Calculated properties

PET-OMat-S (machine-learned potential) run on trigonal Sn2InAuCu [P3m1] finished: C44 = 10.51 GPa, Poisson's ratio (Voigt–Reuss–Hill average) = 0.434, longitudinal sound speed in the polycrystalline material = 2.497 km s⁻¹, aggregate shear-wave velocity VS = 0.852 km s⁻¹, Debye characteristic temperature from elastic data = 100.6 K